Fe3S (I-4, No. 82) by DFT (r2SCAN) => total spin moment 8.42 μB per formula unit
Ca2ThAs2Br2 (R-3m, No. 166) by r2SCAN+rVV10 => net magnetic moment 0.00 μB/formula unit
LiBiO3 (R3c, No. 161) by rev-vdW-DF2 => total spin moment 0.00 μB/formula unit
Y16C7AsS8 (P-1, No. 2) by hybrid DFT (HSE06) => magnetic moment 0.00 μB/formula unit
Sc2AgHg (Fm-3m, No. 225) by r2SCAN+rVV10 => M_tot 0.00 μB per formula unit
VMo3Se6Te2 (P3m1, No. 156) by r2SCAN+D3(BJ) (remark: another spin order may be lower) => total spin moment per formula unit 0.97 μB
GdRhGa (C2/m, No. 12) by DFT (r2SCAN) (remark: another spin order may be lower) => total magnetic moment 7.10 μB per formula unit
Ba2HfO4 (I4/mmm, No. 139) by DFT (r2SCAN) => net moment per formula unit 0.00 μB
Er3CuAl3Ge2 (P-62m, No. 189) by DFT-PBEsol (remark: 4f moments left out) => net moment 0.00 μB/formula unit
CaThC3 (Cmcm) by DFT (r2SCAN) => total magnetic moment 0.00 μB/formula unit
NiAs2S4 (P21/c, No. 14) by HSE06+D3 => net magnetic moment 0.00 μB/formula unit
VPt2Al (Fm-3m, No. 225) by rSCAN (remark: another spin order may be lower) => net magnetic moment 2.52 μB/formula unit